Computed values

Crystal & Symmetry & Functional & Result \\
\hline
orthorhombic SnBe$_{3}$S$_{3}$Se & Pmm2 & HSE06 hybrid DFT & unit cell volume 147.5 Å³; number of formula units Z 1 \\
orthorhombic InGa$_{2}$N$_{3}$ & Cmc2$_{1}$ & r2SCAN+rVV10 & unit cell volume 300.5 Å³; number of formula units Z 4 \\
orthorhombic MoF$_{3}$ (molybdenum(III) fluoride) & Cmcm & r2SCAN+U & unit cell volume (Z = 12) 828.5 Å³ \\
dolomite-type MgB$_{2}$SnO$_{6}$ & - & PET-OMAD-S (machine-learned potential) & unit cell volume (hexagonal axes, 30 atoms) 288.7 Å³ \\
trigonal Mg$_{2}$MnI$_{6}$ & P$\bar{3}$1m & rVV10 & unit cell volume (Z = 1) 308.3 Å³; volume per atom 34.25 Å³ \\
rhombohedral Pt$_{3}$TiNi$_{2}$Al$_{9}$ & R3 & DFT-LDA & unit cell volume (hexagonal axes, 45 atoms) 690.2 Å³ \\
SiOS & C2 & r2SCAN meta-GGA & unit cell volume 259.3 Å³; number of formula units Z 4 \\
tetragonal YCoSi & P4/nmm & r2SCAN+rVV10 & unit cell volume 104.0 Å³; number of formula units Z 2; volume per atom 17.33 Å³ \\